Simulation summary

According to hybrid DFT (HSE06), Mg2AgGaSe3S [Cm] has a mean interatomic distance between sulfur and its 4 nearest neighbouring atoms of 2.448 angstrom and a mean interatomic distance between selenium and its 4 nearest neighbouring atoms of 2.557 angstrom.